First-principles data

formula, space group, functional, result
Na2PbGeTe3Se, #8, PBEsol, volume of the unit cell 459.6 Å³; number of atoms in the cell 16
NbNi3, #59, HSEsol, cell volume (8 atoms) 92.96 Å³
Ta2NbAu6, R-3m, PBEsol, "unit cell volume (hexagonal axes, Z = 3) 454.0 Å³; volume per atom 16.81 Å³"
Ag2ZrCl6, R-3, rev-vdW-DF2, unit cell volume (hexagonal axes) 653.4 Å³; number of formula units Z 3
TaO2, #141, r2SCAN, cell volume V 140.9 Å³; number of formula units Z 4; volume per atom 11.74 Å³
Mn3FeGe3, #12, r2SCAN, volume of the conventional unit cell 425.6 Å³; number of atoms in the cell 28
c-BAs, -, PBE, unit-cell volume 111.5 Å³; number of atoms in the cell 8
BeB6C, #12, r2SCAN, unit-cell volume (Z = 4) 225.3 Å³